Simulation summary

Crystal & Symmetry & System & Functional & Remark & Result \\
\hline
defect-spinel aluminum sulfide & - & $\mathrm{O_{S}}$, Wyckoff position 16h (0, 0.01, 0.08), at the chemical potential limit most favourable to the defect & r²SCAN with HSE06 band edges & - & formation energy with Fermi level at valence band top (charge 0) 0.87 eV \\
Ga$_{3}$O$_{3}$(PO$_{4}$) & R3m, rhombohedral & $\mathrm{Sn_{Ga}}$, defect formation energy minimized over growth conditions & r²SCAN with HSE06 band edges & - & formation energy with Fermi level at valence band top (charge +1) -2.69 eV; formation energy with Fermi level at valence band top (charge -1) 7.00 eV \\
α-Al$_{4}$SiC$_{4}$ & - & $\mathrm{V_{C}}$, 2b position, (x, y, z) = (1/3, 2/3, 0.98), growth chemical potentials giving the defect its lowest E$_{form}$ & r²SCAN with HSE06 band edges & further charges may be stable & formation energy with Fermi level at valence band top (charge +2) -0.87 eV; formation energy with Fermi level at valence band top (charge +1) 0.63 eV; formation energy with Fermi level at valence band top (charge 0) 2.37 eV \\
Ag$_{2}$GaBS$_{4}$ & I$\bar{4}$, tetragonal & $\mathrm{H_{i}}$, defect formation energy minimized over growth conditions & r²SCAN with HSE06 band edges & - & formation energy with Fermi level at valence band top (charge +1) 0.41 eV; formation energy with Fermi level at valence band top (charge -1) 3.16 eV \\
Cd$_{3}$ZnS$_{4}$ & P$\bar{4}$3m, cubic & $\mathrm{Pr_{Cd}}$, defect formation energy minimized over growth conditions & r²SCAN with HSE06 band edges & - & formation energy with Fermi level at valence band top (charge +1) -0.58 eV; formation energy with Fermi level at valence band top (charge 0) 1.73 eV \\
magnesium oxide & Fm$\bar{3}$m, cubic & $\mathrm{Tm_{Mg}}$, defect formation energy minimized over growth conditions & r²SCAN with HSE06 band edges & further charges may be stable & formation energy with Fermi level at valence band top (charge +1) -3.22 eV; formation energy with Fermi level at valence band top (charge 0) 3.17 eV \\
Zr$_{3}$SiO$_{8}$ & I$\bar{4}$2m, tetragonal & $\mathrm{Al_{Si}}$, defect formation energy minimized over growth conditions & r²SCAN with HSE06 band edges & - & formation energy with Fermi level at valence band top (charge +1) 0.80 eV; formation energy with Fermi level at valence band top (charge -1) 2.40 eV \\
Cu$_{2}$HfSe$_{3}$ & C2/m, monoclinic & $\mathrm{Br_{Se}}$, Wyckoff 4i, x = 0.42, y = 0, z = 0.65, growth conditions giving the defect its lowest formation energy & r²SCAN with HSE06 band edges & - & formation energy with Fermi level at valence band top (charge +1) 0.18 eV; formation energy with Fermi level at valence band top (charge 0) 1.39 eV \\
stannite Cu2ZnGeSe4 & I-42m & N on Se's site, in the growth that favours it most & r²SCAN with HSE06 band edges & further charges may be stable & formation energy with Fermi level at valence band top (charge 0) 2.77 eV; formation energy with Fermi level at valence band top (charge -1) 2.94 eV \\
Sr3BiN & Pm-3m & Bi vacancy, in the growth that favours it most & r²SCAN+rVV10 with HSE06 band edges & further charges may be stable & formation energy with Fermi level at valence band top (charge +2) -0.10 eV; formation energy with Fermi level at valence band top (charge +1) 0.07 eV; formation energy with Fermi level at valence band top (charge 0) 0.99 eV \\
Zn$_{4}$SeS$_{3}$ & R3m, rhombohedral & $\mathrm{H_{i}}$, defect formation energy minimized over growth conditions & r²SCAN with HSE06 band edges & - & formation energy with Fermi level at valence band top (charge +1) 0.82 eV; formation energy with Fermi level at valence band top (charge -1) 4.17 eV \\
calcium selenogallate & I422, tetragonal & $\mathrm{Ga_{Ca}}$, defect formation energy minimized over growth conditions & r²SCAN+rVV10 with HSE06 band edges & - & formation energy with Fermi level at valence band top (charge +1) 0.58 eV; formation energy with Fermi level at valence band top (charge 0) 1.43 eV; formation energy with Fermi level at valence band top (charge -1) 2.38 eV; formation energy with Fermi level at valence band top (charge -2) 5.75 eV \\
anorpiment (As2S3) & P-1 & S on As's site, site 2i at 0.19 0.83 0.16, in the growth that favours it most & r²SCAN+rVV10 with HSE06 band edges & - & formation energy with Fermi level at valence band top (charge +1) 0.33 eV; formation energy with Fermi level at valence band top (charge 0) 1.28 eV; formation energy with Fermi level at valence band top (charge -1) 2.46 eV \\
huntite-type YAB & - & $\mathrm{Mg_{Y}}$, defect formation energy minimized over growth conditions & r²SCAN with HSE06 band edges & further charges may be stable & formation energy with Fermi level at valence band top (charge 0) 1.76 eV; formation energy with Fermi level at valence band top (charge -1) 3.10 eV \\
Sr$_{2}$TaN$_{3}$ & Cmc2$_{1}$, orthorhombic & $\mathrm{Tb_{Sr}}$, defect formation energy minimized over growth conditions & r²SCAN with HSE06 band edges & further charges may be stable & formation energy with Fermi level at valence band top (charge +1) -2.04 eV \\
strontium selenite & P2$_{1}$/m, monoclinic & $\mathrm{Er_{Sr}}$, defect formation energy minimized over growth conditions & r²SCAN with HSE06 band edges & - & formation energy with Fermi level at valence band top (charge +1) -1.50 eV; formation energy with Fermi level at valence band top (charge 0) 1.95 eV; formation energy with Fermi level at valence band top (charge -1) 5.72 eV \\